Computed values

lead mercury sulfide PbHgS2 in Amm2, No. 38 by rVV10 → unit cell volume 205.8 Å³, number of atoms in the cell 8, volume per atom 25.73 Å³
Zn-Pt-Ni-Pd compound ZnPt4Ni2Pd2 in Imm2, No. 44 by HSE06 → volume of the unit cell (18 atoms) 258.1 Å³
strontium tantalum nitride Sr2TaN3 in C2/c, No. 15 by r2SCAN → volume of the conventional unit cell (Z = 8) 853.4 Å³, volume per atom 17.78 Å³
Ba-Au-Bi compound Ba2AuBi in Fm-3m, No. 225 by r2SCAN → conventional cell volume 582.7 Å³, number of atoms in the cell 16
La-Cu-Ga compound LaCuGa in Pnma, No. 62 by r2SCAN+rVV10 → unit cell volume 245.2 Å³, number of formula units Z 4
potassium vanadium fluoride K3VF8 in Cmcm, No. 63 by PBE+U → unit cell volume (48 atoms) 963.4 Å³
Mn-Pd-Au compound MnPd9Au2 in P4/mmm, No. 123 by PBEsol → unit-cell volume (Z = 1) 178.1 Å³
CoWO3(CO3) in P21/c by r2SCAN+U+rVV10 → volume of the unit cell (36 atoms) 375.5 Å³
KMgLaTeO6 in F-43m, No. 216 by PET-OMAD-S+D3(BJ) (machine-learned potential) → unit-cell volume 499.7 Å³, number of atoms in the cell 40
Tb-Pd-In compound Tb2Pd2In in P4/mbm, No. 127 by r2SCAN → volume of the unit cell (10 atoms) 219.7 Å³
ruthenium nickel silicide RuNi5Si6 in Pmm2, No. 25 by r2SCAN → cell volume 139.7 Å³, number of formula units Z 1
Co-Pt-Cu compound Co3PtCu in R3m, No. 160 by r2SCAN → unit cell volume (hexagonal axes, 15 atoms) 182.9 Å³